Calculations on C8H14Cl4CuN4S2 (P-1) with HSE06 hybrid DFT yield a largest absolute integrated magnetization in any Cu atomic sphere of 0.67 Bohr magnetons.
With rVV10, we obtain for C12Cl8N4O2 (C2/m) (remark: without LO-TO splitting) a highest optical phonon frequency at Γ of 1635 cm⁻¹.
Calculations on P on Si's site in moganite (SiO2) (C2/c) (site 8f at 0.17 0.25 0.15) with r2SCAN with HSE06 band edges yield a trap level Et − Ev (+1/−1) of 6.07 eV and a trap depth Ec − Et (+1/−1) of 1.70 eV.
With r2SCAN+rVV10, we obtain for CaLaTe2 (P63/mmc) a 450 nm reflectance of 26 %, a 550 nm reflectance of 25 %, a 633 nm reflectance of 18 % and a 650 nm reflectance of 16 %.